{"formula": "BaSc(AsO4)2", "sg": "C2/m", "xc": "r2SCAN", "energy of formation [eV/atom]": -2.2}
{"formula": "W3Co on amorphous SiO2", "xc": "r2SCAN", "remark": "a learned potential made the glass", "effective work function [eV]": 4.18, "work function of the parted electrode [eV]": 4.32, "unrelaxed work of separation [J/m²]": 1.66}
{"formula": "monoclinic Ba2PuO2(PO4)2", "sg": "#12", "xc": "r2SCAN+U", "energy above hull [meV/atom]": 0.0, "density [g/cm³]": 5.26}
{"formula": "trigonal Hf2CN4", "sg": "#164", "case": "+2% strain applied along the [0001] axis", "xc": "HSE06", "calculated band gap [eV]": 3.5}
{"formula": "Bi2Cu2O2TeSe", "sg": "P4mm", "case": "(100) surface, ending in BiCuOTe over BiCuOSe, from the bulk band edges", "xc": "HSE06", "surface electron affinity [eV]": 3.8}
{"formula": "tetragonal MgCdSi2Sb4", "sg": "#82", "xc": "AM05+SOC", "remark": "doubtful: it includes the strain energy of another functional's geometry", "energy of formation [eV/atom]": 0.0}
{"formula": "Pm-3m Ti3AlN(110) on F-43m VFeSb(110)", "xc": "r2SCAN+rVV10", "remark": "this method failed a lab check: work of separation", "work of separation [J/m²]": 4.12}
{"formula": "rhombohedral yttrium iridium oxide Y3IrO6 (0001) surface", "sg": "#148", "xc": "r2SCAN", "work function [eV]": 4.7}